Calculations on Sc₄Pd₃Pt intermetallic in R3̄m with r2SCAN meta-GGA yield an absorptive part of the interband relative permittivity at 0.5 eV of 30, an absorptive part of the interband relative permittivity at 0.75 eV of 15, an absorptive part of the interband relative permittivity at 1 eV of 13, an absorptive part of the interband relative permittivity at 1.25 eV of 10, an absorptive part of the interband relative permittivity at 1.5 eV of 7.8 and an absorptive part of the interband relative permittivity at 2 eV of 5.1.
With r2SCAN meta-GGA, we obtain for SrPtGa intermetallic in Pnma an absorptive part of the interband relative permittivity at 0.5 eV of 64, an absorptive part of the interband relative permittivity at 0.75 eV of 41, an absorptive part of the interband relative permittivity at 1 eV of 30, an absorptive part of the interband relative permittivity at 1.25 eV of 18, an absorptive part of the interband relative permittivity at 1.5 eV of 13 and an absorptive part of the interband relative permittivity at 2 eV of 14.
With r2SCAN meta-GGA, we obtain for MgAuGa intermetallic in F4̄3m an absorptive part of the interband relative permittivity at 3 eV of 2.8 and an absorptive part of the interband relative permittivity at 5 eV of 4.1.
With r2SCAN meta-GGA, we obtain for AuIn intermetallic in Cmcm an absorptive part of the interband relative permittivity at 0.5 eV of 44, an absorptive part of the interband relative permittivity at 0.75 eV of 50, an absorptive part of the interband relative permittivity at 1 eV of 64, an absorptive part of the interband relative permittivity at 1.25 eV of 46, an absorptive part of the interband relative permittivity at 1.5 eV of 34 and an absorptive part of the interband relative permittivity at 2 eV of 23.
With r2SCAN meta-GGA, we obtain for YPt₂CuSi₂ (yttrium platinum copper silicide) in P3̄m1 an absorptive part of the interband relative permittivity at 0.5 eV of 40, an absorptive part of the interband relative permittivity at 0.75 eV of 19, an absorptive part of the interband relative permittivity at 1 eV of 15, an absorptive part of the interband relative permittivity at 1.25 eV of 16, an absorptive part of the interband relative permittivity at 1.5 eV of 12 and an absorptive part of the interband relative permittivity at 2 eV of 10.
With r2SCAN meta-GGA, we obtain for Ti6MnRu5 in Immm an absorptive part of the interband relative permittivity at 3 eV of 28 and an absorptive part of the interband relative permittivity at 5 eV of 13.
Calculations on YNi₂Zn₉ intermetallic in I4₁/amd with r2SCAN meta-GGA yield an absorptive part of the interband relative permittivity at 3 eV of 16 and an absorptive part of the interband relative permittivity at 5 eV of 6.8.
Calculations on NaRe₂O₂F₆ in C2/m with r2SCAN meta-GGA yield an absorptive part of the interband relative permittivity at 3 eV of 0.07 and an absorptive part of the interband relative permittivity at 5 eV of 0.91.
With r2SCAN meta-GGA, we obtain for Sc₂VB₆ (scandium vanadium boride) in P6/mmm an absorptive part of the interband relative permittivity at 3 eV of 10 and an absorptive part of the interband relative permittivity at 5 eV of 8.1.
Calculations on SrPtAs in P-6m2 with r2SCAN meta-GGA yield an absorptive part of the interband relative permittivity at 3 eV of 6.4 and an absorptive part of the interband relative permittivity at 5 eV of 5.6.
Calculations on SrCa₂Cu₂Ge₂ (strontium calcium copper germanide) in R3̄m with r2SCAN meta-GGA yield an absorptive part of the interband relative permittivity at 0.5 eV of 8.4, an absorptive part of the interband relative permittivity at 0.75 eV of 4.2, an absorptive part of the interband relative permittivity at 1 eV of 9.2, an absorptive part of the interband relative permittivity at 1.25 eV of 7.0, an absorptive part of the interband relative permittivity at 1.5 eV of 4.6 and an absorptive part of the interband relative permittivity at 2 eV of 16.
With r2SCAN meta-GGA, we obtain for In₅Ga₆ intermetallic in C2/m an absorptive part of the interband relative permittivity at 0.5 eV of 240, an absorptive part of the interband relative permittivity at 0.75 eV of 157, an absorptive part of the interband relative permittivity at 1 eV of 105, an absorptive part of the interband relative permittivity at 1.25 eV of 69, an absorptive part of the interband relative permittivity at 1.5 eV of 46 and an absorptive part of the interband relative permittivity at 2 eV of 24.
With r2SCAN meta-GGA, we obtain for Nb₆GeSb in Pm3̄ an absorptive part of the interband relative permittivity at 3 eV of 21 and an absorptive part of the interband relative permittivity at 5 eV of 9.6.
With r2SCAN meta-GGA, we obtain for TaW2 in I4/mmm an absorptive part of the interband relative permittivity at 0.5 eV of 30, an absorptive part of the interband relative permittivity at 0.75 eV of 41, an absorptive part of the interband relative permittivity at 1 eV of 39, an absorptive part of the interband relative permittivity at 1.25 eV of 32, an absorptive part of the interband relative permittivity at 1.5 eV of 28 and an absorptive part of the interband relative permittivity at 2 eV of 22.
Calculations on Mg₄Zn₃Ga₄ intermetallic in P2/m with r2SCAN meta-GGA yield an absorptive part of the interband relative permittivity at 3 eV of 12 and an absorptive part of the interband relative permittivity at 5 eV of 2.8.
Calculations on ScHf7 in Immm with r2SCAN meta-GGA yield an absorptive part of the interband relative permittivity at 0.5 eV of 56, an absorptive part of the interband relative permittivity at 0.75 eV of 49, an absorptive part of the interband relative permittivity at 1 eV of 49, an absorptive part of the interband relative permittivity at 1.25 eV of 45, an absorptive part of the interband relative permittivity at 1.5 eV of 32 and an absorptive part of the interband relative permittivity at 2 eV of 23.